Hf2In [I4/mmm] was studied in r2SCAN meta-GGA, where its colour CIELAB (L*) equals 79, its colour CIELAB (a*) equals -2, its colour CIELAB (b*) equals 4 and its colour CIELAB (C*) equals 4.
NaCaInBr4 [Imma] was studied in r2SCAN+rVV10, where its hole mass (along b) equals 0.81 m_e, its hole mass (along a) equals 1.3 m_e and its hole mass (along c) equals 7.6 m_e.
Within DFT (PBEsol), Ti2VFe [Fm-3m] is found to have a bulk modulus of 161 GPa.
Within r2SCAN0, CH7N7O4 [Pc] ((001)-plane biaxial strain: +1.2%) is found to have a calculated smallest direct gap of 4.834 eV.
Within r2SCAN meta-GGA, Co2WSi6 [C222] is found to have a lowest optical phonon at the zone centre (negative if imaginary) of -42.07 cm⁻¹.
Within HSE06 hybrid DFT, a defect pair of phosphorus incorporated on the germanium sublattice and hafnium incorporated on the germanium sublattice in alpha-quartz GeO2 (remark: the host may rearrange around Hf_Ge–P_Ge(-1); the host may rearrange around P_Ge(-1)) is found to have a binding energy (positive if they attract) (Hf_Ge(0) + P_Ge(-1) → Hf_Ge–P_Ge(-1)) of 0.80 eV.
SnMo5O8 [P21/c] was studied in r2SCAN+U, where its distance to the next valence band of its spin equals 0.00 eV.
Zn2AlPN4 [I-4] was studied in DFT (PBEsol), where its calculated band gap equals 2.98 eV.